First-principles data

MgZn2O3 (Immm) by DFT (r2SCAN) -> stiffness matrix element C44 112 GPa, stiffness matrix element C55 59.1 GPa, stiffness matrix element C66 114 GPa
Y2Pd3ZnSn4 intermetallic (No. 115) by DFT (r2SCAN) -> d_NN(Pd–Sn) 2.57 Å, d_NN(Zn–Sn) 2.68 Å, d_NN(Y–Sn) 3.27 Å
BiNiSbO6 (No. 102), temperature: 300 K by r2SCAN+U -> phonon frequency below which 50% of the heat is carried 68 1/cm, phonon frequency below which 90% of the heat is carried 152 1/cm
InxGa1−xAs (x = 0.5625)/In0.25Al0.0625Ga0.6875As0.75Sb0.25 (substrate: InP(001)) by HSE06+SOC -> CBO (second layer − the first layer) 0.255 eV, VBO (first layer − the second layer) -0.208 eV, calculated band gap of the first layer 0.601 eV, calculated band gap of the second layer 0.647 eV